DFT results

* trigonal Pd4Ca2GeSi (P-3m1): r2SCAN electrons per atom (filled shells, Si 3p) 3.1, band centre from the Fermi level (filled shells, Si 3p) -3.26 eV